Calculated properties

r²SCAN run on Na2PdSe2 (Cmc21) finished: electron DOS mass m_de = 2.2 m_0, effective conduction band density of states (300 K) = 8.4e+19 cm^-3, energy separation between the two lowest conduction bands = 0.24 eV, effective hole mass = 1.5 m_0, valence-band density-of-states effective mass = 1.6 m_0, valence band effective density of states N_v at 300 K = 5.2e+19 cm^-3
HSE06 run on Bi7Nb3O18 (P1), missing O atom, site 1a at 0.31 0.47 0.93 (remark: further charges may be stable) finished: (2+/0) CTL above the VBM = 2.59 eV, (2+/0) CTL below the CBM = 0.67 eV
r²SCAN run on Fe4NiPd2Pt2 (C2/m) finished: Fe 3d partial density of states at the Fermi level per eV per Fe atom = 0.68, Ni 3d partial density of states at the Fermi level per eV per Ni atom = 0.59, Pd 4d partial density of states at the Fermi level per eV per Pd atom = 0.23, Pt 5d partial density of states at the Fermi level per eV per Pt atom = 0.31
r2SCAN+rVV10 run on calcite CaCO3 (R-3c) finished: hole polaron level above the VBM = 2.07 eV, hole self-trapping energy = 0.89 eV
r2SCAN+rVV10 run on Fd-3m TiW(110) [bcc (110)] grown on P-4m2 AlGaAs2(112) [zincblende (110)] finished: shortest interfacial contact distance = 2.51 Å, interface dipole barrier = 0.12 eV
r²SCAN run on Y3Ag4Ge4 (Immm) finished: principal component of the electric field gradient at the silver site = -3.07 ×10²¹ V/m², asymmetry parameter of the electric field gradient at Ag = 0.39
r2SCAN + SOC run on In2Te5 (C2/m), n-type carriers (remark: The undoped crystal's own electrons and holes change the coefficient by 10 μV/K or more up to 10¹⁸ per cm³ at 900 K, and the second set's often at heavier doping and lower temperature too. Those values hang on the gap, and on giving electrons and holes the same relaxation time. r2SCAN usually makes a gap too narrow) finished: Seebeck coefficient S at T = 600 K and doping concentration 1e+18 cm⁻³ = -512 uV/K, Seebeck coefficient S at T = 600 K and doping concentration 1e+19 cm⁻³ = -320 uV/K, Seebeck coefficient S at T = 600 K and doping concentration 1e+20 cm⁻³ = -158 uV/K, Seebeck coefficient S at T = 600 K and doping concentration 1e+21 cm⁻³ = -55 uV/K
PBEsol run on Ga5Al2SbAs6 (R3m) finished: lowest ω_opt(Γ) (< 0 if imaginary) = 31.23 cm⁻¹
r²SCAN run on AgCuHgGeS4 (I-4), (001) surface, ending in half a plane of AgCu over 2 S, from the bulk band edges finished: CBM depth below vacuum = 4.68 eV
r²SCAN run on TiPd2Ag4 (C2/m) finished: volume = 16.3 Å³ per atom
AM05 run on Sc2AlNbO7 (C2/m), C2/m order with 100% unlike pairs (remark: doubtful: it includes the strain energy of another functional's geometry) finished: heat of formation = -3.08 eV atom⁻¹
HSE06 run on Bi2ReO6 (Aea2) finished: magnitude of the largest Re magnetic moment within atomic spheres = 0.27 μ_B
r2SCAN with HSE06 band edges run on InAlAs2(001)/zirconium monosilicide interface (remark: this method failed a lab check: a barrier's change between two contacts on one III–V crystal; this method failed a lab check: a barrier's change between two nitrides or other such compounds on Si or Ge) finished: electron barrier height = 0.535 eV, hole barrier height = 0.825 eV
r²SCAN run on Hf3Rh2Ga3 (P-62m) finished: R at λ = 450 nm = 52 %, R at λ = 550 nm = 55 %, R at λ = 633 nm = 58 %, R at λ = 650 nm = 57 %
r²SCAN run on Tl2Sn2Si2O7 (P-3m1) finished: energy above the hull (EAH) = 0.0 meV/atom, E_coh = 5.13 eV atom⁻¹, density = 6.22 g/cc, ΔE_f with SOC = -2.025 eV atom⁻¹
r²SCAN run on Sr7In3N2 (Cmmm), (010) face finished: γ_surf = 0.61 J m-2
LDA run on Ga2F3 (C2/m) (remark: doubtful) finished: hole effective mass m_h* harmonically averaged over directions = 2.241 m_0
r²SCAN run on monoclinic BaSi2O5, at 300 K finished: median speed of the phonons responsible for heat conduction along the easiest heat-flow direction = 1.8 km/s
r²SCAN run on NiPd2 (I4/mmm), (101) face, top layer a half layer of Ni, then Pd finished: Δz of surface Ni (positive away from the slab center) = -0.25 Å
r²SCAN run on CaNi2Rh3 (P6/mmm) finished: occupation n_3d per Ni atom = 8.8, normalized first moment of the occupied Ni 3d projected density of states about E_F = -1.68 eV, occupation n_4d per Rh atom = 8.4, normalized first moment of the occupied Rh 4d projected density of states about E_F = -2.57 eV
r²SCAN run on Na(C2H5O2N)(NO3) (Cc) finished: G-modulus = 8.4 GPa, Young's modulus = 22.4 GPa, Poisson's ratio ν = 0.34, density = 1.80 g/cc, incompressibility K = 22.1 GPa, universal anisotropy = 1.1
r2SCAN+U run on RaUO3 (Imma) finished: energy above the hull (EAH) = 0.0 meV/atom, density = 9.47 g/cc
revTPSS run on Pb4SnSSe4 (I4/m), (100) face, 19.1 Å film finished: VBM depth below vacuum = 4.52 eV
r²SCAN run on ordered Mo2In0.5Al0.5C (P-6m2) finished: R at λ = 450 nm = 45 %, R at λ = 550 nm = 40 %, R at λ = 633 nm = 56 %, R at λ = 650 nm = 58 %